We ran r2SCAN+rVV10 on Mn3PS8 [R-3m] (at 300 K) and found that its lattice thermal conductivity (a) is 46 W/(m K), its lattice thermal conductivity (b) is 46 W/(m K) and its lattice thermal conductivity (c) is 3.0 W/(m K).

We ran DFT-r2SCAN on ZnV$_{2}$Te$_{2}$O$_{10}$ [P$\bar{1}$, triclinic] (temperature: 600 K) and found that its lattice thermal conductivity is 1.8 W/(m K), its isotopically pure lattice thermal conductivity is 1.8 W/(m K), its lattice thermal conductivity in 100 nm grains is 1.6 W/(m K), its lattice thermal diffusivity is 0.56 mm²/s, its isochoric heat capacity is 3.15 MJ/(m³ K) and its heat capacity weighted anharmonic linewidth percent of frequency is 6.6.

We ran DFT-r2SCAN on weberite-type Nd$_{3}$NbO$_{7}$ [Pnma, orthorhombic] (temperature: 300 K) and found that its lattice thermal conductivity is 2.6 W/(m K), its isotopically pure lattice thermal conductivity is 2.6 W/(m K), its lattice thermal conductivity in 100 nm grains is 2.1 W/(m K), its lattice thermal diffusivity is 1.1 mm²/s, its isochoric heat capacity is 2.30 MJ/(m³ K) and its heat capacity weighted anharmonic linewidth percent of frequency is 3.3.

We ran r2SCAN+rVV10 on Cs$_{2}$Pd$_{3}$Te$_{4}$ [Fmmm, orthorhombic] (temperature: 300 K) and found that its lattice thermal conductivity is 0.97 W/(m K), its isotopically pure lattice thermal conductivity is 0.98 W/(m K), its lattice thermal conductivity in 100 nm grains is 0.80 W/(m K), its lattice thermal diffusivity is 0.79 mm²/s, its isochoric heat capacity is 1.23 MJ/(m³ K) and its heat capacity weighted anharmonic linewidth percent of frequency is 2.0.

We ran DFT-r2SCAN on KCr5S8 [C2/m] (at 300 K) and found that its lattice thermal conductivity (a) is 2.5 W/(m K), its lattice thermal conductivity (b) is 8.0 W/(m K) and its lattice thermal conductivity (c) is 2.0 W/(m K).

When Ca$_{2}$Si$_{9}$B$_{36}$C [Cm, monoclinic] (temperature: 600 K) is calculated with DFT-r2SCAN (remark: metallic, and in good metals electrons carry most of the heat; the lattice part leaves out scattering by electrons, so may be too high), the lattice thermal conductivity is 13 W/(m K), the isotopically pure lattice thermal conductivity is 13 W/(m K), the lattice thermal conductivity in 100 nm grains is 6.5 W/(m K), the lattice thermal diffusivity is 3.8 mm²/s, the isochoric heat capacity is 3.39 MJ/(m³ K) and the heat capacity weighted anharmonic linewidth percent of frequency is 0.84.

When double perovskite Sr$_{2}$YbSbO$_{6}$ (temperature: 600 K) is calculated with DFT-r2SCAN, the lattice thermal conductivity (a) is 2.0 W/(m K), the lattice thermal conductivity (b) is 1.9 W/(m K) and the lattice thermal conductivity (c) is 2.0 W/(m K).

When Na$_{2}$PtO$_{2}$ [Immm, orthorhombic] (temperature: 300 K) is calculated with DFT-r2SCAN, the lattice thermal conductivity is 21 W/(m K), the isotopically pure lattice thermal conductivity is 21 W/(m K), the lattice thermal conductivity in 100 nm grains is 14 W/(m K), the lattice thermal diffusivity is 8.4 mm²/s, the isochoric heat capacity is 2.54 MJ/(m³ K) and the heat capacity weighted anharmonic linewidth percent of frequency is 1.4.

When ordered WTe$_{1.5}$Se$_{0.5}$ [Pm, monoclinic] (temperature: 600 K) is calculated with r2SCAN+rVV10 (remark: metallic, and in good metals electrons carry most of the heat; the lattice part leaves out scattering by electrons, so may be too high), the lattice thermal conductivity is 4.0 W/(m K), the isotopically pure lattice thermal conductivity is 4.0 W/(m K), the lattice thermal conductivity in 100 nm grains is 2.8 W/(m K), the lattice thermal diffusivity is 2.5 mm²/s, the isochoric heat capacity is 1.60 MJ/(m³ K) and the heat capacity weighted anharmonic linewidth percent of frequency is 1.4.

We ran DFT-r2SCAN on Ba$_{2}$Cu(AsO$_{4}$)$_{2}$ [C2/m, monoclinic] (temperature: 300 K) and found that its lattice thermal conductivity (a) is 2.2 W/(m K), its lattice thermal conductivity (b) is 2.7 W/(m K) and its lattice thermal conductivity (c) is 2.1 W/(m K).

We ran r2SCAN+U on K$_{2}$CoO$_{2}$ [P2$_{1}$/c, monoclinic] (temperature: 300 K) and found that its lattice thermal conductivity is 1.5 W/(m K), its isotopically pure lattice thermal conductivity is 1.5 W/(m K), its lattice thermal conductivity in 100 nm grains is 1.3 W/(m K), its lattice thermal diffusivity is 0.77 mm²/s, its isochoric heat capacity is 1.91 MJ/(m³ K) and its heat capacity weighted anharmonic linewidth percent of frequency is 4.5.

When Sr$_{3}$MgPtO$_{6}$ [R$\bar{3}$c, rhombohedral] (temperature: 600 K) is calculated with DFT-r2SCAN, the lattice thermal conductivity is 2.8 W/(m K), the isotopically pure lattice thermal conductivity is 2.8 W/(m K), the lattice thermal conductivity in 100 nm grains is 2.4 W/(m K), the lattice thermal diffusivity is 0.96 mm²/s, the isochoric heat capacity is 2.89 MJ/(m³ K) and the heat capacity weighted anharmonic linewidth percent of frequency is 4.5.

When SrGaGeH [P3m1, trigonal] (temperature: 600 K) is calculated with DFT-r2SCAN, the lattice thermal conductivity is 4.0 W/(m K), the isotopically pure lattice thermal conductivity is 4.0 W/(m K), the lattice thermal conductivity in 100 nm grains is 3.3 W/(m K), the lattice thermal diffusivity is 2.0 mm²/s and the isochoric heat capacity is 1.95 MJ/(m³ K).

When Mg$_{3}$MoN$_{4}$ [C2/m, monoclinic] (temperature: 600 K) is calculated with DFT-r2SCAN, the lattice thermal conductivity (a) is 9.1 W/(m K), the lattice thermal conductivity (b) is 7.0 W/(m K) and the lattice thermal conductivity (c) is 8.1 W/(m K).

We ran DFT-r2SCAN on AgScP$_{2}$O$_{7}$ [C2, monoclinic] (temperature: 600 K) and found that its lattice thermal conductivity is 1.6 W/(m K), its isotopically pure lattice thermal conductivity is 1.6 W/(m K), its lattice thermal conductivity in 100 nm grains is 1.6 W/(m K), its lattice thermal diffusivity is 0.54 mm²/s, its isochoric heat capacity is 2.97 MJ/(m³ K) and its heat capacity weighted anharmonic linewidth percent of frequency is 6.6.

When Cu2ZnSiTeS3 [Cm] (at 300 K) is calculated with DFT-r2SCAN, the lattice thermal conductivity (a) is 6.5 W/(m K), the lattice thermal conductivity (b) is 5.1 W/(m K) and the lattice thermal conductivity (c) is 5.8 W/(m K).